Calculated properties

Q: What does r2SCAN meta-GGA give for Co3Pd (R-3m)?
A: The unit cell volume (hexagonal axes) is 288.5 Å³ and the number of atoms in the cell is 24.

Task: estimate the r2SCAN meta-GGA result for B33 zirconium cobalt.
Answer: unit cell volume 131.2 Å³ and number of formula units Z 4

Q: What does PET-MAD-S 1.6+D3(BJ) (machine-learned potential) give for LaAg2O4 (I4_1/a)?
A: The unit cell volume (28 atoms) is 379.3 Å³.

Task: estimate the PET-OMat-S (machine-learned potential) result for MoAg (P21/m).
Answer: unit cell volume (4 atoms) 66.99 Å³